Simulation summary

With r2SCAN, we obtain for Fe37Ni36B12Si10Cr5 metallic glass (remark: a learned potential made the glass; some cells are partly ordered) a vibrational entropy (300 K) of 3.22 k_B per atom and an E_ZPE of 44.8 meV per atom. With r2SCAN, we obtain for ScMg2Pd2Zn2 (C2/m) an E_above_hull of 70 meV per atom, a cohesive energy of the solid of 3.17 eV atom⁻¹, a DOS(EF) of 0.39 per eV per atom, an unrenormalized Sommerfeld coefficient γ0 of 6.51 mJ/(mol K²) and a D_calc of 6.23 g/cm^3. Calculations on AgIn alloyed with Pb at 4 of 10 In positions with r2SCAN (remark: it fails the test of stability) yield a reaction volume change ΔV/V0 (elements → compound) of -1.35 %, a formation energy of 0.0464 eV/atom and an energy relative to competing phases of 0.089 eV/atom. Calculations on Co2Ir (I4/mcm) with PBEsol+DMFT yield an electronic specific heat coefficient of 39.60 mJ/(mol K²).